Compound  Space group  Case  Method  Remark  Result
Zr₂Ti₃WC₆  P4/mmm  -  PET-MAD-S 1.6 (machine-learned potential)  -  bulk modulus 239 GPa
TaMoIr₂Co₄  Cmmm  -1.5% axial strain in the [001] direction  r2SCAN  -  net magnetic moment 0.29 μB per atom
V₅B₆  Cmmm  -  r2SCAN  -  resistivity at 300 K of a square wire 8 nm wide in r2SCAN, with any correction for spin-orbit coupling 21.4 μΩ cm; Drude lifetime of the electrons at 300 K 22.05 fs; phonon-limited resistivity at 77 K by Ziman's formula in r2SCAN, with any correction for spin-orbit coupling 0.45 μΩ cm; plasma energy in r2SCAN 4.20 eV; rise of the phonon-limited resistivity with temperature at 300 K in r2SCAN, with any correction for spin-orbit coupling 0.493 % per K; ratio of the highest to the lowest resistivity by direction in r2SCAN, with any correction for spin-orbit coupling 1.47
La₅MgSn₃  P6₃/mcm  -  r2SCAN  -  plasma frequency 2.04 eV; rms Fermi velocity 3.05 ×10⁵ m/s; resistivity times mean free path 40.3 ×10⁻¹⁶ Ω m²; lowest plasma frequency 1.46 eV; highest plasma frequency 2.86 eV; resistivity times mean free path along best axis 23.3 ×10⁻¹⁶ Ω m²
Cs₂Sb  Pnma  -  MS2  -  formation energy -0.46 eV per atom
RbCdScS₃  P2₁/m  -  r2SCAN+rVV10  -  distance to the next valence band 0.00 eV
Sn₂Cd₃S₃Se₂  R3m  -  PBEsol  -  calculated band gap 0.44 eV
Cu₂HgSiTe₃S  Cm  P replacing Si  r2SCAN+rVV10 with HSE06 band edges  -  unpaired electrons (charge +1) 0.00; unpaired electrons (charge 0) 1
ordered W₀.₅Mo₀.₅Se₁.₅S₀.₅  P3m1  -  r2SCAN+rVV10  -  distance to the next valence band 0.11 eV
TiO₂-B  -  +1% strain along [010], no Poisson relaxation  Buckingham (force field)  -  energy relative to the unstrained cell 1.286 meV/atom; uniaxial stress, positive in tension 3.385 GPa
VRuIr₆  P4/mmm  -  r2SCAN  -  states at Fermi level with spin-orbit coupling 0.80 per eV per atom; cohesive energy with spin-orbit coupling 6.39 eV/atom
Y₆Cu₅Zn  Cmmm  -  r2SCAN  -  resistivity times mean free path along worst axis 16.1 ×10⁻¹⁶ Ω m²
La2CoIr3Si4  P-4m2  -  r2SCAN  -  states at Fermi level with spin-orbit coupling 0.38 per eV per atom; cohesive energy with spin-orbit coupling 6.01 eV/atom
MoPt₂  Immm  -1% axial strain in the [100] direction  r2SCAN  -  longest distance from Mo to its first shell of neighbours 2.796 Å; mean transverse strain 0.276 %
fct FePt  -  -  r2SCAN  -  vibrational free energy (50 K) 28 meV/atom; vibrational free energy (100 K) 23 meV/atom; vibrational free energy (200 K) 3 meV/atom; vibrational free energy (298 K) -29 meV/atom; vibrational free energy (600 K) -170 meV/atom; vibrational free energy (1000 K) -417 meV/atom
wollastonite-1A (CaSiO₃)  -  F replacing O, atomic position 2i: 0.24, 0.63, 0.52  r2SCAN with HSE06 band edges  -  transition level above valence band (+1/-1) 4.85 eV; transition level below conduction band (+1/-1) 1.81 eV
Ti₂Mo₄Sn₃C₃  C2/c  -  r2SCAN  -  electrons per atom (filled shells, Sn 5p) 2.7; band centre from the Fermi level (filled shells, Sn 5p) -3.90 eV; electrons per atom (filled shells, C 2p) 3.2; band centre from the Fermi level (filled shells, C 2p) -4.96 eV
Sc₄Pd₃Cu  P4/mmm  -  r2SCAN  -  mean Bader basin volume (Sc) 11.1 Å³; mean Bader basin volume (Pd) 24.9 Å³; mean Bader basin volume (Cu) 22.2 Å³
TaRu₅Si₄  P4/mmm  P = 8 GPa  SCAN+rVV10  -  calculated band gap 0.00 eV
CrMnFe  P-3m1  -  r2SCAN  -  states at the Fermi level 0.97 per eV per atom
ordered Hf₀.₅Zr₀.₅O₂  Pc  Y replacing Zr complexed with Mg replacing Hf, long-range-ordered alloy  HSE06  the host may rearrange around Mg_Hf–Y_Zr(+1); shallow levels aren't counted  highest stable charge 1 e
TlSbP₂S₆  P2₁  -  r2SCAN+rVV10  -  bulk modulus 22 GPa
NaSrAlH₆  F-43m  -  r2SCAN  -  highest NQR line (H) 0.027 MHz
KLiUTe3  Cmcm  -  r2SCAN+rVV10  -  energy above hull 11 meV/atom; cohesive energy 3.84 eV/atom; density 5.64 g/cm³; formation energy with spin-orbit coupling -1.162 eV/atom